When a Ba4SbS2(110) slab in Cmcm, No. 63 (8.9-Å-thick slab) is calculated with r²SCAN, the E_surf is 0.49 J m-2.

We ran r²SCAN on a Nb5Si2As(103) slab in I4/mcm, No. 140 and found that its E_surf is 2.33 J m-2.

We ran r²SCAN on a Ru7IrB16(120) slab in Pmm2, No. 25 and found that its E_surf is 1.95 J m-2.

When the (001) surface of β-ZrSi in Cmcm (ending in ZrSi over ZrSi) is calculated with r²SCAN, the E_surf is 1.86 J m-2.

When a LaP(11-23) slab in P6_3/mmc, No. 194 is calculated with r²SCAN (remark: may be polar), the E_surf is 0.97 J m-2.

When a NaBeP(0001) slab in P6_3/mmc, No. 194 is calculated with r²SCAN, the E_surf is 0.68 J m-2.

We ran r²SCAN on a LaPdSbO6(0001) slab in P-31c, No. 163 (terminated by a half layer of La over 3 O) and found that its E_surf is 1.37 J m-2.

When the (11-20) surface of Ba2N in R-3m (5.9 Å film) is calculated with r²SCAN (remark: doubtful: it includes the strain energy of another functional's geometry), the E_surf is 0.38 J m-2.

We ran PET-OMat-S (machine-learned potential) on the (101) surface of Mg8Bi in I4/mmm (12.1 Å film) and found that its E_surf is 0.60 J m-2.

When a Ba2ZnSe3(101) slab in Pnma, No. 62 is calculated with r2SCAN+rVV10, the E_surf is 0.61 J m-2.

When an ordered LiTe0.5S1.5(001) slab in P2_1/c, No. 14 (7.7-Å-thick slab) is calculated with N12-SX (remark: doubtful: it includes the strain energy of another functional's geometry), the E_surf is 0.15 J m-2.

We ran r²SCAN on an YMnCo4(311) slab in F-43m, No. 216 and found that its E_surf is 1.94 J m-2.

When a tetragonal PbO(001) slab is calculated with r2SCAN+rVV10, the E_surf is 0.20 J m-2.

When a MnNi4Zn3(101) slab in I4/mmm, No. 139 is calculated with r²SCAN, the E_surf is 1.70 J m-2.

When the (101) surface of MgAl in P4/mmm is calculated with r2SCAN+rVV10, the E_surf is 0.83 J m-2.

We ran HSE06 on a TaRhNiZn(100) slab in I-4m2, No. 119 (3.9-Å-thick slab) (remark: doubtful: it includes the strain energy of another functional's geometry) and found that its E_surf is 2.21 J m-2.

We ran r2SCAN+rVV10 on a Ba4As2Te(102) slab in Pnma, No. 62 and found that its E_surf is 0.64 J m-2.

When a TaC(10-11) slab in P6_3/mmc, No. 194 is calculated with r²SCAN, the E_surf is 2.56 J m-2. In the lab, TaC (phase not stated) shows a mean surface energy of 1.29 J/m² (1373 K).

We ran r2SCAN+U on the (100) surface of Sr2NiTeO6 in I4/m and found that its E_surf is 1.27 J m-2.

When a Fr2NiCl6(110) slab in Fm-3m, No. 225 (10.9-Å-thick slab) is calculated with r²SCAN, the E_surf is 0.13 J m-2.

We ran r²SCAN on the (0001) surface of Li2Mg3 in R-3m and found that its E_surf is 0.64 J m-2.

We ran r²SCAN on a Ca2Zn3Si(111) slab in Fmmm, No. 69 (terminated by ZnSi over 2 Ca) and found that its E_surf is 0.89 J m-2.

We ran r2SCAN+rVV10 on a CaSc2Te4(201) slab in C2/m, No. 12 and found that its E_surf is 0.46 J m-2.

We ran r2SCAN+SOC on an Au2AgIn(100) slab in I-4m2, No. 119 (6.1-Å-thick slab) (remark: doubtful: it includes the strain energy of another functional's geometry) and found that its E_surf is 0.96 J m-2.

When a Cs2K4Zn2O5(101) slab in C2/m, No. 12 is calculated with r²SCAN, the E_surf is 0.30 J m-2.

When the (010) surface of Ag2AlTe3 in Cc is calculated with r²SCAN, the E_surf is 0.23 J m-2.

We ran r2SCAN+U on a Hg2Ni3O8(310) slab in C2/m, No. 12 (spin-paired calculation) (remark: may be polar) and found that its E_surf is 1.37 J m-2.

When the (101) surface of Cs2PSe5 in P-1 (ending in Cs over 3 Se) is calculated with r2SCAN+rVV10, the E_surf is 0.20 J m-2.

When an UN2(111) slab in Fm-3m, No. 225 (12.1-Å-thick slab) is calculated with PET-OMat-S (machine-learned potential), the E_surf is 0.98 J m-2.

We ran r²SCAN on a BaAuGa(201) slab in P2_13, No. 198 (terminated by Au over Au and BaGa) and found that its E_surf is 0.72 J m-2.

When a wadeite-type Rb2TiSi3O9(10-10) slab (terminated by a half layer of O over O) is calculated with r²SCAN, the E_surf is 0.96 J m-2.

We ran r²SCAN on the (101) surface of NaReO4 in I41/a (ending in O over O, Re and O) and found that its E_surf is 0.31 J m-2.